First-principles data

Calculations on monoclinic BaGeLi$_{2}$S$_{2}$Se$_{2}$ (space group C2) with r2SCAN shifted to the HSE06 gap yield a calculated onset above band gap of 1.06 eV, an onset of direct absorption at 10 per μm of 4.16 eV, a direct absorption at 589 nm of 0.00 per μm and an efficiency of an ideal solar cell 0.5 μm thick by direct absorption of 1.0 %.